compound; case; theory; (-/0) charge transition level above the VBM [eV]; (-/0) charge transition level below the CBM [eV]
niocalite (Ca7NbSi4O17F); Al_Si defect, Wyckoff site 2a, x = 0.03, y = 0.43, z = 0.45; DD-RSH-CAM; 2.79; 5.08